Calculated properties

With r2SCAN+rVV10, we obtain for Pb₂SnS₃ (Amm2, orthorhombic) (-1% uniaxial strain along [001]) a volume of 25 Å³/atom. With PET-OMat-S (machine-learned potential), we obtain for the (111) surface of L12 PtNi3 (Pm-3m) (8.3 Å film) a surface energy of 1.8 J/m2. With r2SCAN, we obtain for Hf₃ZrC₄ (Pm3̄m, cubic) an elastic constant (C11) of 508 GPa, an elastic constant (C12) of 109 GPa and an elastic constant (C44) of 182 GPa. With r2SCAN, we obtain for MoCoGa (I4mm, tetragonal) (remark: metallic, and in good metals electrons carry most of the heat) a bulk over shear modulus of 1.97, a longitudinal sound speed of 5.81 km/s, a transverse sound speed of 3.20 km/s, a mean sound speed of 3.57 km/s, a Debye temperature of 450 K and a minimum lattice thermal conductivity of 1.2 W/(m K). Calculations on Ni₃CdN (Pm3̄m, cubic) with r2SCAN yield an interband ε2 (0.5 eV) of 68, an interband ε2 (0.75 eV) of 17, an interband ε2 (1 eV) of 12, an interband ε2 (1.25 eV) of 16, an interband ε2 (1.5 eV) of 12 and an interband ε2 (2 eV) of 10. With PBEsol, we obtain for AuAgCu (I4mm, tetragonal) a bulk modulus of 150 GPa. Calculations on Ag₆Zn₅Sn (P2/m, monoclinic) with r2SCAN yield a resistivity times mean free path along worst axis of 12.2 ×10⁻¹⁶ Ω m². With PET-OMAD-S (machine-learned potential), we obtain for NbMo₅N₃ (P3m1, trigonal) a lowest optical phonon at the zone centre (negative if imaginary) of 70.05 cm⁻¹.